DFT results

We ran PET-OMat-S (machine-learned potential) on orthorhombic Fe2KS3 [Cmcm, no. 63] and found that its unit-cell volume (Z = 4) is 535.2 Å³ and its volume per atom is 22.30 Å³.

We ran PBEsol on rock salt cesium fluoride [Fm-3m, no. 225] and found that its conventional cell volume is 211.8 Å³ and its number of atoms in the cell is 8.

We ran r2SCAN on triclinic VTaO5 [P-1, no. 2] and found that its volume of the unit cell (14 atoms) is 155.1 Å³ and its volume per atom is 11.08 Å³.

When cubic Ga4Mn [Im-3m, no. 229] is calculated with HSE06, the volume of the unit cell is 181.4 Å³ and the number of atoms in the cell is 10.

When hexagonal Bi2FeY6 [P-62m, no. 189] is calculated with vdW-DF2, the cell volume V is 268.2 Å³ and the number of atoms in the cell is 9.

We ran PBEsol on Lu3CoNi2 [P4/mmm] and found that its unit cell volume is 101.5 Å³ and its number of formula units Z is 1.

We ran r2SCAN on trigonal FeLiIO6 [P312, no. 149] and found that its cell volume V is 99.18 Å³, its number of atoms in the cell is 9 and its volume per atom is 11.02 Å³.

We ran r2SCAN on orthorhombic Pt5Mg2Si3 [Cmc2_1, no. 36] and found that its cell volume (Z = 4) is 610.0 Å³.

We ran HSE06 on trigonal Cd3MgS3Se [P3m1, no. 156] and found that its unit cell volume is 205.3 Å³, its number of formula units Z is 1 and its volume per atom is 25.66 Å³.

We ran r2SCAN0 on cubic Sc16Mg7CuO32 [P-43m, no. 215] and found that its unit-cell volume (56 atoms) is 660.2 Å³.

We ran LDA on Mg3ZnI8 [P-3m1] and found that its unit cell volume (12 atoms) is 368.5 Å³.

When rhombohedral ordered CdSe0.5Te0.5 [R3m, no. 160] is calculated with PBEsol, the volume of the conventional unit cell (hexagonal axes) is 374.8 Å³, the number of atoms in the cell is 12 and the volume per atom is 31.23 Å³.

We ran r2SCAN+D3(BJ)-ATM on monoclinic GeSiN2O [P2_1, no. 4] and found that its cell volume V is 127.0 Å³ and its number of atoms in the cell is 10.

When rhombohedral CdMg3Te3S [R3m, no. 160] is calculated with LDA, the volume of the unit cell (hexagonal axes) is 722.9 Å³ and the number of formula units Z is 3.

We ran r2SCAN on tetragonal Al3InP2Sb2 [P-4m2, no. 115] and found that its unit cell volume is 208.4 Å³, its number of atoms in the cell is 8 and its volume per atom is 26.05 Å³.

When orthorhombic dimolybdenum phosphide [Pnma, no. 62] is calculated with r2SCAN, the cell volume (12 atoms) is 175.9 Å³.

When tetragonal MgK2I4 [I4/mmm, no. 139] is calculated with PET-MAD-S 1.6 (machine-learned potential), the conventional cell volume is 589.2 Å³ and the number of formula units Z is 2.

We ran PBE on tetragonal GeZrTa2O8 [P-4m2, no. 115] and found that its unit cell volume is 135.4 Å³, its number of formula units Z is 1 and its volume per atom is 11.28 Å³.

When monoclinic lead metatantalate [C2/m, no. 12] is calculated with SevenNet-l3i5 (machine-learned potential), the unit-cell volume (Z = 2) is 275.4 Å³.

We ran r2SCAN+rVV10 on orthorhombic PbPt10Ge [Pmmm, no. 47] and found that its unit cell volume is 188.1 Å³ and its number of formula units Z is 1.

We ran HSE06+D3 on beta-Ga2O3 [C2/m] and found that its unit cell volume is 206.6 Å³, its number of formula units Z is 4 and its volume per atom is 10.33 Å³.

When hexagonal Fe3Ta5 [P6_3/mcm, no. 193] is calculated with r2SCAN, the conventional cell volume is 247.0 Å³, the number of formula units Z is 2 and the volume per atom is 15.44 Å³.

When tetragonal PtMg2 [I4/mcm, no. 140] is calculated with r2SCAN, the unit cell volume (12 atoms) is 225.1 Å³.

We ran PBE on orthorhombic Li3NO4 [Pnma, no. 62] and found that its unit cell volume (Z = 4) is 291.0 Å³.

We ran r2SCAN on cubic SnNiFeMn [F-43m, no. 216] and found that its volume of the unit cell (Z = 4) is 219.5 Å³.

When rhombohedral CuNi3MnMg [R3m, no. 160] is calculated with r2SCAN, the cell volume V (hexagonal axes, 18 atoms) is 227.7 Å³.

We ran PBE on ZnAl2S4 [Fd-3m] and found that its conventional cell volume (56 atoms) is 1027 Å³.

We ran r2SCAN+rVV10 on Hf2ON2 [I-42d] and found that its unit cell volume (20 atoms) is 255.8 Å³ and its volume per atom is 12.79 Å³.

We ran PBE on tetragonal PbZnCu2S4 [I-4, no. 82] and found that its unit-cell volume (16 atoms) is 341.0 Å³.

We ran PET-OMat-S+D3(BJ) (machine-learned potential) on VNO2F6 [Cmmm] and found that its unit cell volume is 266.0 Å³, its number of atoms in the cell is 20 and its volume per atom is 13.30 Å³.

When orthorhombic Pb4S3Te [Cmmm, no. 65] is calculated with r2SCAN, the conventional cell volume is 458.8 Å³, the number of formula units Z is 2 and the volume per atom is 28.67 Å³.

When calcite lutetium borate [R-3c, no. 167] is calculated with SevenNet-l3i5 (machine-learned potential), the unit cell volume (hexagonal axes) is 340.6 Å³, the number of formula units Z is 6 and the volume per atom is 11.35 Å³.